DFT results

At the GGA-PBEsol level, HfSi2 (space group Fm-3m) shows a cell volume V of 236.4 Å³ and a number of formula units Z of 4.
According to r2SCAN+rVV10, C14H11ErN2O11 (space group P-1) has a volume of the conventional unit cell (78 atoms) of 747.2 Å³ and a volume per atom of 9.580 Å³.
According to r2SCAN+SOC, ZnSnAs2 (space group R3m) has a unit cell volume (hexagonal axes, 12 atoms) of 303.6 Å³.
According to SCAN, LaGe2 (space group R-3m) has a unit cell volume (hexagonal axes) of 226.6 Å³ and a number of atoms in the cell of 9.
At the r²SCAN level, SrLa2Cu2O7 (space group I4mm) shows a conventional cell volume of 296.6 Å³ and a number of atoms in the cell of 24.
At the r2SCAN+rVV10 level, LiPaI4 (space group C2/m) shows a cell volume of 447.7 Å³ and a number of atoms in the cell of 12.
According to r2SCAN+rVV10, Ba4GaBi4 (space group P42/nmc) has a cell volume V (18 atoms) of 740.0 Å³ and a volume per atom of 41.11 Å³.
According to GGA-PBE, Cu2Ni3Sn2 (space group C2/m) has a volume of the unit cell (Z = 2) of 227.5 Å³.
According to revPBE+D3, V2GeC MAX phase has a cell volume V (8 atoms) of 90.24 Å³ and a volume per atom of 11.28 Å³.
According to r2SCAN+rVV10, ArThSn2O4 (space group P4/mmm) has a cell volume (Z = 1) of 166.1 Å³ and a volume per atom of 20.76 Å³.
At the r2SCAN+rVV10 level, Ba6AsP2O (space group P2_1/c) shows a cell volume V of 677.6 Å³ and a number of formula units Z of 2.
At the GGA-PBEsol level, Ti2ZnGe (space group P4/mmm) shows a unit-cell volume (4 atoms) of 59.37 Å³.
At the GGA-PBE level, LiAlC (space group P6_3/mmc) shows a unit-cell volume (6 atoms) of 72.52 Å³.
At the r2SCAN+rVV10 level, Ba2ScBi2 (space group Ibam) shows a volume of the conventional unit cell of 797.8 Å³ and a number of formula units Z of 4.
According to HSE, Cd2SiS4 (space group I-42m) has a cell volume V of 350.3 Å³, a number of formula units Z of 2 and a volume per atom of 25.02 Å³.
According to r2SCAN-L, Na2YBiTe4 (space group P2/m) has a unit-cell volume of 257.6 Å³ and a number of formula units Z of 1.